{"formula": "LiCuSi", "sg": "P63/mmc", "xc": "r2SCAN meta-GGA", "conventional cell volume [Å³]": 77.10, "number of formula units Z": 2, "volume per atom [Å³]": 12.85}
{"formula": "BaAu2", "sg": "I41/amd", "xc": "r2SCAN meta-GGA", "unit cell volume (12 atoms) [Å³]": 349.2}
{"formula": "Pd2NiCa", "sg": "P4/mmm", "xc": "DFT (PBEsol)", "unit cell volume [Å³]": 62.52, "number of atoms in the cell": 4}
{"formula": "Sn4C3Ge", "sg": "R3m", "xc": "r2SCAN+rVV10", "unit cell volume (hexagonal axes) [Å³]": 446.5, "number of formula units Z": 3}
{"formula": "La5BiTe4", "sg": "I4/mmm", "xc": "r2SCAN+rVV10", "cell volume (Z = 2) [Å³]": 687.4, "volume per atom [Å³]": 34.37}
{"formula": "SnSb2O6", "sg": "P-31m", "xc": "MACE-MPA-0 (machine-learned potential)", "unit cell volume (Z = 1) [Å³]": 133.7}
{"formula": "PaCo2Rb3O6", "sg": "C2/m", "xc": "r2SCAN+U", "conventional cell volume (Z = 2) [Å³]": 364.3}
{"formula": "CrGaMgO4", "sg": "P-4m2", "xc": "r2SCAN+U", "volume of the unit cell (Z = 4) [Å³]": 290.4}
{"formula": "CoMgSi", "sg": "P4122", "xc": "r2SCAN meta-GGA", "unit cell volume [Å³]": 160.4, "number of atoms in the cell": 12}
{"formula": "PbFCl-type LaSF", "xc": "DFT (PBEsol)", "volume of the unit cell [Å³]": 110.4, "number of formula units Z": 2}
{"formula": "ZnP2", "sg": "Pna21", "xc": "HSE06 hybrid DFT", "unit cell volume [Å³]": 239.9, "number of atoms in the cell": 12}
{"formula": "As", "sg": "C2/m", "xc": "HSE06 hybrid DFT", "cell volume V (2 atoms) [Å³]": 39.06}